DFT results

[r2SCAN+rVV10] Na2SnBr6 (P-31m): Sn 5s PDOS per atom integrated over occupied states = 1.2, barycentre of the filled part of the Sn 5s band referenced to the valence band edge Ev = -7.06 eV, Sn 5p PDOS per atom integrated over occupied states = 1.9, Br 4p PDOS per atom integrated over occupied states = 5.4, barycentre of the filled part of the Br 4p band referenced to the valence band edge Ev = -1.14 eV